| Compound | Space group | Method | Result |
|---|---|---|---|
| LiZn4Po5 | I-4 | r2SCAN+rVV10 | volume of the conventional unit cell 619.2 Å³; number of atoms in the cell 20 |
| Cu1 Ir5 | No. 123 | PET-OMAD-S (machine-learned potential) | cell volume (Z = 1) 82.26 Å³ |
| Hf2 S1 | No. 194 | LDA | volume of the conventional unit cell 110.5 Å³; number of atoms in the cell 6 |
| Hf1 O4 Zr1 | No. 115 | PBE | cell volume 68.31 Å³; number of atoms in the cell 6; volume per atom 11.38 Å³ |
| Heusler ZrNi2In | Fm-3m | PBEsol | unit cell volume 242.0 Å³; number of atoms in the cell 16 |
| MgZnO2 | P3m1 | HSE06 | unit-cell volume 47.48 Å³; number of formula units Z 1; volume per atom 11.87 Å³ |
| AlSbSiS | P3m1 | rev-vdW-DF2 | conventional cell volume (4 atoms) 102.3 Å³ |
| Lu2 O12 W3 | No. 15 | r2SCAN | volume of the unit cell 882.6 Å³; number of formula units Z 4; volume per atom 12.98 Å³ |
| Ca7Cu8NiO16 | Fmm2 | r2SCAN+U | unit cell volume 1496 Å³; number of formula units Z 4 |
| Au1 Ge6 Lu1 Pt5 Ti5 | No. 8 | r2SCAN | unit cell volume (Z = 2) 654.5 Å³; volume per atom 18.18 Å³ |
| Ag1 In1 S1 Se1 | No. 9 | r2SCAN+rVV10 | unit cell volume 412.3 Å³; number of atoms in the cell 16; volume per atom 25.77 Å³ |
| As2 Ir2 Th1 | No. 129 | PBE | unit cell volume (Z = 2) 187.3 Å³ |